Computed values

La3MnGaS7 in P63 by DFT-r2SCAN -> La-site Vzz 10.5 ×10²¹ V/m², electric field gradient asymmetry η at the lanthanum nucleus 0.78, magnitude of CQ(La) 52.3 MHz, max. NQR freq. (La) 10.5 MHz, Mn-site Vzz -0.51 ×10²¹ V/m², electric field gradient asymmetry η at the manganese nucleus 0.00
TlAgTe3 in C2/c by r2SCAN+rVV10 -> Tl-site Vzz -13.0 ×10²¹ V/m², electric field gradient asymmetry η at the thallium nucleus 0.36, Ag-site Vzz -15.2 ×10²¹ V/m², electric field gradient asymmetry η at the silver nucleus 0.02
Ag2Cu2AsO6 in C2/m by r2SCAN+U -> As-site Vzz 1.50 ×10²¹ V/m², electric field gradient asymmetry η at the arsenic nucleus 0.66, magnitude of CQ(As) 11.3 MHz, max. NQR freq. (As) 6.05 MHz
ordered Zr0.2Ti0.8Ir in P4/mmm by DFT-r2SCAN -> Zr-site Vzz -7.10 ×10²¹ V/m², electric field gradient asymmetry η at the zirconium nucleus 0.00, magnitude of CQ(Zr) 30.2 MHz, max. NQR freq. (Zr) 9.06 MHz